## LiAgF6 (P-31c)
r2SCAN+rVV10 results
magnetic moment: 0.00 μB per formula unit

## Rh3Gd5 (No. 193)
r2SCAN results
magnetic moment: 36.99 μB per formula unit

## Pd3Co (No. 123)
PBEsol results
magnetic moment: 2.88 μB per formula unit

## NiCrNa2O4 (No. 74)
PBE+U results
remark: another spin order may be lower
magnetic moment: 4.0 μB per formula unit

## Re4CaB4 (No. 86)
PBEsol results
magnetic moment: 0.00 μB per formula unit

## ScNaSe2 (No. 227)
PBE results
magnetic moment: 0.00 μB per formula unit

## Bi12SnGa4Zn6Cs4 (No. 217)
r2SCAN results
magnetic moment: 0.00 μB per formula unit

## Co2FeMn (No. 71)
r2SCAN results
remark: another spin order may be lower
magnetic moment: 9.68 μB per formula unit